Calculated properties

| Formula | Symmetry | Case | Method | Result |
|---|---|---|---|---|
| In0.25Ga0.75As/In0.3125Al0.5Ga0.1875As on InP(001) | - | - | HSE06 + spin-orbit coupling | ΔEc (second layer relative to the first layer) 0.493 eV; ΔEv (first layer relative to the second layer) 0.296 eV; theoretical band gap Eg of the first layer 0.609 eV; theoretical band gap Eg of the second layer 1.40 eV |
| LiY2CrO6 | P21/c | - | r2SCAN+U | electron effective mass m* 3.90 m₀ |
| hcp Re | P63/mmc | 600 K | r2SCAN meta-GGA | cubic anharmonic force as a percentage of the harmonic force at classical thermal displacements 17; percent 4-phonon contribution to τ⁻¹ of heat-carrying phonons 26; coherence contribution to lattice thermal conductivity in percent 0.00 |
| Sb2Se2S | R-3m | conduction electrons | HSE06 + spin-orbit coupling | maximum S²σ/τ at 300 K for abs(S) ≥ 100 μV/K 1.3 ×10¹⁰ W/(m K² s); maximum S²σ/τ at 600 K for abs(S) ≥ 100 μV/K 5.6 ×10¹⁰ W/(m K² s) |